DFT results

Compound & Space group & Functional & Result \\
\hline
TlAuS$_{2}$ & P4/mbm, #127 & r2SCAN+rVV10 & cell volume (8 atoms) 193.8 Å³; volume per atom 24.23 Å³ \\
GeSiO$_{3}$ & R$\bar{3}$, #148 & DFT (LDA) & cell volume (hexagonal axes) 348.1 Å³; number of formula units Z 6 \\
InGa2As3 & I-4m2 & PBE+D3(BJ) & cell volume (12 atoms) 298.2 Å³; volume per atom 24.85 Å³ \\
CsNpO$_{4}$ & P4/mmm, #123 & DFT-r2SCAN & cell volume (6 atoms) 114.3 Å³ \\
MgAl2S4 & R-3m & r2SCAN+rVV10 & cell volume (hexagonal axes, 21 atoms) 430.9 Å³ \\
fcc zirconium & - & DFT-r2SCAN & cell volume (4 atoms) 93.28 Å³; volume per atom 23.32 Å³ \\
InSeCl (indium selenide chloride) & Pmmn, #59 & r2SCAN+rVV10 & cell volume (6 atoms) 155.0 Å³; volume per atom 25.83 Å³ \\
PbMoSe$_{4}$ & P3m1, #156 & rev-vdW-DF2 & cell volume 140.8 Å³; number of atoms in the cell 6 \\
HfTiCu & I4mm, #107 & DFT-r2SCAN & cell volume 101.1 Å³; number of formula units Z 2 \\
HfTi3Si2Ge2 & Pm & PET-MAD-S 1.6 (machine-learned potential) & cell volume 127.7 Å³; number of atoms in the cell 8 \\
HfZrO4 & Pc & DFT-PBEsol & cell volume (12 atoms) 132.7 Å³; volume per atom 11.06 Å³ \\
ZrTi$_{7}$N$_{4}$ & Amm2, #38 & GFN1-xTB (tight binding) & cell volume 298.3 Å³; number of formula units Z 2 \\
Fe2Co6PdPtNi6 & I-42m & EAM (force field) & cell volume 367.3 Å³; number of formula units Z 2 \\
SnBr4 & P21/c & r2SCAN+rVV10 & cell volume (20 atoms) 709.2 Å³ \\
LuNiAl & Pnma, #62 & DFT-r2SCAN & cell volume (12 atoms) 203.8 Å³ \\
Sc$_{2}$NiPd & Fm$\bar{3}$m, #225 & DFT-PBE & cell volume (Z = 4) 274.2 Å³ \\